First-principles data

* Y2H2FBr3 (P3m1, #156): PET-MAD-S 1.6+D3(BJ) (machine-learned potential) elastic stiffness coefficient c44 8.85 GPa, VRH Poisson's ratio 0.239